triclinic ZnFeO₃ in #2 by r2SCAN+U → energy above the ground-state hull 107 meV per atom, density ρ 5.58 g cm⁻³
monoclinic Ag₂Be₂F₇ in #12 by r2SCAN meta-GGA → energy above the ground-state hull 13 meV per atom, cohesive energy (E_coh) 4.25 eV atom⁻¹, density ρ 4.34 g cm⁻³
triclinic C₂H₂BClF₃N in #2 by r2SCAN+rVV10 → energy above the ground-state hull 206 meV per atom, cohesive energy (E_coh) 4.77 eV atom⁻¹, density ρ 2.01 g cm⁻³
tetragonal Na₃CuO₃ in #136 by r2SCAN meta-GGA → energy above the ground-state hull 17 meV per atom, cohesive energy (E_coh) 3.52 eV atom⁻¹, density ρ 3.26 g cm⁻³
orthorhombic RbURuO₆ in #74 by r2SCAN meta-GGA → energy above the ground-state hull 25 meV per atom, cohesive energy (E_coh) 5.53 eV atom⁻¹, density ρ 5.82 g cm⁻³, E_form (SOC) -2.279 eV atom⁻¹
alpha-Y₂Si₂O₇ by r2SCAN meta-GGA → energy above the ground-state hull 7 meV per atom, cohesive energy (E_coh) 6.90 eV atom⁻¹, density ρ 4.37 g cm⁻³; vs lab value: density 4.18 g/cm³ (α, theoretical (X-ray) density)
Pu(SeO3)2 in P21/c by r2SCAN+U → energy above the ground-state hull 0.0 meV per atom, density ρ 6.26 g cm⁻³
triclinic C₅H₆AuCl₂N₁₁ in #2 by r2SCAN+rVV10 → energy above the ground-state hull 525 meV per atom, cohesive energy (E_coh) 4.23 eV atom⁻¹, density ρ 2.61 g cm⁻³, E_form (SOC) 0.237 eV atom⁻¹
K3RhF6 in C2/m by r2SCAN meta-GGA → energy above the ground-state hull 18 meV per atom, cohesive energy (E_coh) 3.95 eV atom⁻¹, density ρ 3.32 g cm⁻³
triclinic Nb₂O₅ in #2 by r2SCAN meta-GGA → energy above the ground-state hull 10 meV per atom, cohesive energy (E_coh) 6.75 eV atom⁻¹, density ρ 4.60 g cm⁻³; vs lab value: Nb2O5 (phase not stated): cohesive energy 6.79 eV per atom, density 4.47 g/cm³ (theoretical (fully dense))
monoclinic NaS₃ in #14 by r2SCAN meta-GGA → energy above the ground-state hull 2 meV per atom, cohesive energy (E_coh) 3.02 eV atom⁻¹, density ρ 2.03 g cm⁻³
Ra2BiI in R-3m by r2SCAN+rVV10 → energy above the ground-state hull 0.0 meV per atom, cohesive energy (E_coh) 3.31 eV atom⁻¹, density ρ 6.51 g cm⁻³, E_form (SOC) -1.462 eV atom⁻¹
monoclinic Rb₃ErSc₂S₆ in #12 by r2SCAN+rVV10 (remark: 4f levels left out) → energy above the ground-state hull 5 meV per atom, density ρ 3.94 g cm⁻³
AlCl4 in C2/m by r2SCAN+rVV10 → energy above the ground-state hull 33 meV per atom, cohesive energy (E_coh) 3.29 eV atom⁻¹, density ρ 2.11 g cm⁻³
Ca3WO5Cl2 in Pnma by r2SCAN meta-GGA → energy above the ground-state hull 0.0 meV per atom, cohesive energy (E_coh) 5.77 eV atom⁻¹, density ρ 4.11 g cm⁻³, E_form (SOC) -2.949 eV atom⁻¹
orthorhombic Y₂O₂Te in #70 by r2SCAN meta-GGA → energy above the ground-state hull 71 meV per atom, cohesive energy (E_coh) 6.42 eV atom⁻¹, density ρ 5.93 g cm⁻³, E_form (SOC) -3.181 eV atom⁻¹
tetragonal ordered Rb₀.₅K₀.₅Au₂P in #119 by r2SCAN+rVV10 → energy above the ground-state hull 58 meV per atom, cohesive energy (E_coh) 3.37 eV atom⁻¹, density ρ 6.70 g cm⁻³, E_form (SOC) -0.352 eV atom⁻¹
C18H24N2O10S2 in P-1 by r2SCAN+rVV10 → energy above the ground-state hull 150 meV per atom, cohesive energy (E_coh) 4.74 eV atom⁻¹, density ρ 1.66 g cm⁻³
monoclinic Zn₂CoAsO₆ in #15 by r2SCAN+U → energy above the ground-state hull 25 meV per atom, density ρ 5.93 g cm⁻³
monoclinic C₁₆H₉N₃O₂ in #9 by r2SCAN+rVV10 → energy above the ground-state hull 298 meV per atom, cohesive energy (E_coh) 5.50 eV atom⁻¹, density ρ 1.55 g cm⁻³
triclinic C₁₆H₁₂N₂O₄PbS in #2 by r2SCAN+rVV10 → energy above the ground-state hull 201 meV per atom, cohesive energy (E_coh) 5.22 eV atom⁻¹, density ρ 2.47 g cm⁻³, E_form (SOC) -0.250 eV atom⁻¹
RbK3Na2Br6 in C2/m by r2SCAN+rVV10 → energy above the ground-state hull 29 meV per atom, cohesive energy (E_coh) 3.12 eV atom⁻¹, density ρ 3.07 g cm⁻³
K2NiF4-type K₂FeF₄ by r2SCAN+U → energy above the ground-state hull 0.0 meV per atom, density ρ 3.11 g cm⁻³
trigonal BaInSb in #156 by r2SCAN+rVV10 → energy above the ground-state hull 65 meV per atom, cohesive energy (E_coh) 3.41 eV atom⁻¹, density ρ 5.79 g cm⁻³, E_form (SOC) -0.853 eV atom⁻¹